Calculated properties

1. CuAl₂CrTi₂S₈ (Cm): r²SCAN Cu 3d PDOS at EF (states/eV/Cu atom) 0.013, Al 3p PDOS at EF (states/eV/Al atom) 0.006, Cr 3d PDOS at EF (states/eV/Cr atom) 0.098, Ti 3d PDOS at EF (states/eV/Ti atom) 0.28, S 3p PDOS at EF (states/eV/S atom) 0.010
2. Pt₈Cu₂Sb (C2/m): r²SCAN Pt 5d PDOS at EF (states/eV/Pt atom) 0.91, Cu 3d PDOS at EF (states/eV/Cu atom) 0.22, Sb 5s PDOS at EF (states/eV/Sb atom) 0.11, Sb 5p PDOS at EF (states/eV/Sb atom) 0.25